Calculated properties

half-Heusler CePtBi; r2SCAN+rVV10; bulk-to-shear modulus ratio: 2.37; longitudinal sound velocity vL: 3.54 km s⁻¹; S-wave velocity VS: 1.84 km s⁻¹; mean acoustic wave velocity: 2.06 km s⁻¹; Debye temp.: 205 K; κL,min: 0.45 W m-1 K-1
h-BN-type magnesium monoxide; DFT (r2SCAN); bandgap (r2SCAN, SOC not included): 4.09 eV; vs experiment: MgO (NaCl type, Fm-3m): band gap = 8.0 eV
TlEuS2 (R-3m), Mn at infinite dilution; r2SCAN+rVV10 (remark: it replaces Eu; with a chemical potential of -5.21 eV for the replaced atom); heat of solution with respect to the pure elemental solute: -2.15 eV
HfPtSSe3 (P3m1), +4.5% biaxial strain in the (0001) plane, other dimensions held; rVV10; lowest ω_opt(Γ) (< 0 if imaginary): 17.91 cm⁻¹
Co2IrGa3 (P4/mmm); DFT (r2SCAN); partial DOS of Co 3d states at EF per eV and Co atom: 0.41; partial DOS of Ir 5d states at EF per eV and Ir atom: 0.20; partial DOS of Ga 4s states at EF per eV and Ga atom: 0.013; partial DOS of Ga 4p states at EF per eV and Ga atom: 0.10
Sc3TaRu4 (Im-3m), spin-orbit: if heavy; the Boltzmann equation for a metal (on r2SCAN's electron-phonon coupling, with PBEsol's spin-orbit correction); r2SCAN electron-phonon resistivity at 300 K, SOC-corrected where applicable: 4.22 μΩ cm; phonon-limited electrical resistivity at 300 K in the lowest-resistivity direction: 4.22 μΩ cm; resistivity anisotropy ρ_max/ρ_min: 1.00; r2SCAN electron mean free path at 300 K, including any spin-orbit correction: 27.0 nm; electron transport relaxation time τtr at 300 K (Drude model, r2SCAN, incl. any SOC correction): 31.2 fs; electrical resistivity of a square nanowire 8 nm wide at 300 K (r2SCAN, with any SOC correction): 15.6 μΩ cm
BaCaO2 (Pnma), Mn on Ca's site; r2SCAN with HSE06 band edges; N_unpaired (q = +3): 2; N_unpaired (q = +2): 3; N_unpaired (q = +1): 4; N_unpaired (q = 0): 5
α-MnB2O4; r2SCAN+U and HSE06; optical dielectric constant: 3.22; ionic contribution to the dielectric constant: 8.11; RI: 1.79; n_max − n_min: 0.024; normal-incidence reflectance below the band gap: 0.081; optical polarizability: 5.92 Å³ per formula unit
AgHgGa3Sb4 (P-43m); r2SCAN+rVV10; density: 6.52 g cm⁻³; ΔE vs. competing phases: 175 meV per atom; E_coh: 2.65 eV per atom; D(EF): 0.12 per eV per atom
Cs2RbTl2Br7 (I4/mmm); hybrid DFT (HSE06); computed fundamental gap including spin–orbit effects: 0.00 eV
Ti4FeRu5 (P4/mmm); DFT (r2SCAN); unscreened plasma frequency: 3.97 eV; root mean square (RMS) electron velocity on the Fermi surface: 5.97 ×10⁵ m/s; ρ0λ product: 19.7 ×10⁻¹⁶ Ω m²; smallest principal plasma frequency: 2.68 eV; largest intraband plasma frequency: 4.47 eV; resistivity × MFP along the best axis: 15.4 ×10⁻¹⁶ Ω m²
lead(IV) fluoride (I4/mmm); DFT (r2SCAN); bulk modulus B: 42 GPa